{"formula": "Rb₂HgF₅", "sg": "P4/mmm", "xc": "DFT-PBEsol", "lowest Γ-point phonon frequency excluding acoustic modes (imaginary reported as negative) [cm-1]": 11.51}
{"formula": "PdSn₂", "sg": "Fm-3m", "xc": "DFT-PBEsol", "lowest Γ-point phonon frequency excluding acoustic modes (imaginary reported as negative) [cm-1]": 130.2}
{"formula": "Ge₂Si₃C₃", "sg": "P3m1", "case": "shear strain of +4.5% between the [11-20] and [1-100] directions", "xc": "DFT-HSE06", "lowest Γ-point phonon frequency excluding acoustic modes (imaginary reported as negative) [cm-1]": 59.11}
{"formula": "B4P2AsSb", "sg": "P-4m2", "xc": "DFT-r2SCAN", "lowest Γ-point phonon frequency excluding acoustic modes (imaginary reported as negative) [cm-1]": 132.1}
{"formula": "ScV3Ru4", "sg": "P4/mmm", "xc": "DFT-PBEsol", "lowest Γ-point phonon frequency excluding acoustic modes (imaginary reported as negative) [cm-1]": 123.8}
{"formula": "CaCu₄Tl", "sg": "F-43m", "xc": "MACE-MPA-0 (machine-learned potential)", "lowest Γ-point phonon frequency excluding acoustic modes (imaginary reported as negative) [cm-1]": 74.93}
{"formula": "YTiPdCu", "sg": "F-43m", "xc": "SevenNet-0 (machine-learned potential)", "lowest Γ-point phonon frequency excluding acoustic modes (imaginary reported as negative) [cm-1]": 70.37}
{"formula": "Li₄LuSc₃Te₈", "sg": "C2/m", "xc": "PET-OMat-S (machine-learned potential)", "lowest Γ-point phonon frequency excluding acoustic modes (imaginary reported as negative) [cm-1]": 48.18}
{"formula": "Pt₃B", "sg": "P6₃22", "xc": "DFT-PBEsol", "lowest Γ-point phonon frequency excluding acoustic modes (imaginary reported as negative) [cm-1]": 46.17}
{"formula": "RePd₂PtO₆", "sg": "Cmmm", "xc": "DFT-r2SCAN", "lowest Γ-point phonon frequency excluding acoustic modes (imaginary reported as negative) [cm-1]": 40.94}
{"formula": "Zr₂Ir₃Cd₂", "sg": "R-3m", "case": "[1-100] axis strained by +2.4%, remaining dimensions unchanged", "xc": "DFT-PBEsol", "lowest Γ-point phonon frequency excluding acoustic modes (imaginary reported as negative) [cm-1]": 64.82}
{"formula": "KAgBiCl₆", "sg": "C2", "xc": "DFT-PBEsol", "lowest Γ-point phonon frequency excluding acoustic modes (imaginary reported as negative) [cm-1]": 19.90}
{"formula": "TiNbMoCo", "sg": "Imm2", "xc": "DFT-PBEsol", "lowest Γ-point phonon frequency excluding acoustic modes (imaginary reported as negative) [cm-1]": 139.4}
{"formula": "La₂ScAu", "sg": "P4mm", "xc": "DFT-HSE06", "remark": "doubtful: it relaxed to a cell whose proportions differ from the given one's by over 8%", "lowest Γ-point phonon frequency excluding acoustic modes (imaginary reported as negative) [cm-1]": 54.09}
{"formula": "C15 TaCr₂", "xc": "DFT-HSE06", "lowest Γ-point phonon frequency excluding acoustic modes (imaginary reported as negative) [cm-1]": 156.1}
{"formula": "ordered Zr₀.₅Ti₁.₅Ge", "sg": "I4mm", "xc": "DFT-PBEsol", "lowest Γ-point phonon frequency excluding acoustic modes (imaginary reported as negative) [cm-1]": 115.1}
{"formula": "Sr₂BiSbO₆", "sg": "R-3", "case": "under 4 GPa", "xc": "DFT-PBEsol", "lowest Γ-point phonon frequency excluding acoustic modes (imaginary reported as negative) [cm-1]": 69.99, "average high-frequency dielectric constant": 5.085, "directionally averaged long-wavelength refractive index": 2.255, "double refraction (ne − no)": -0.103}
{"formula": "Cd₂SnSiSb₄", "sg": "I-42m", "xc": "DFT-r2SCAN", "lowest Γ-point phonon frequency excluding acoustic modes (imaginary reported as negative) [cm-1]": 36.84}
{"formula": "WMoIrCo", "sg": "Pmmm", "case": "(001)-plane biaxial strain: +2.4%", "xc": "DFT-r2SCAN", "lowest Γ-point phonon frequency excluding acoustic modes (imaginary reported as negative) [cm-1]": 111.0}
{"formula": "EuAl2GaSi", "sg": "I4mm", "xc": "DFT-r2SCAN", "lowest Γ-point phonon frequency excluding acoustic modes (imaginary reported as negative) [cm-1]": 106.6}
{"formula": "Ba₂HfS₂Se₂", "sg": "I4/mmm", "case": "(001)-plane biaxial strain: -1.2%", "xc": "DFT-PBEsol", "lowest Γ-point phonon frequency excluding acoustic modes (imaginary reported as negative) [cm-1]": 42.05}
{"formula": "SrPbP", "sg": "P4/nmm", "case": "under 4.5 GPa", "xc": "DFT-r2SCAN", "lowest Γ-point phonon frequency excluding acoustic modes (imaginary reported as negative) [cm-1]": 40.60}
{"formula": "NiRu₆Al", "sg": "P4/mmm", "xc": "DFT-PBEsol", "lowest Γ-point phonon frequency excluding acoustic modes (imaginary reported as negative) [cm-1]": 82.68}
{"formula": "Zr₃S₄Te₂", "sg": "P-3m1", "case": "under 1.5 GPa", "xc": "r2SCAN+rVV10", "lowest Γ-point phonon frequency excluding acoustic modes (imaginary reported as negative) [cm-1]": 24.37}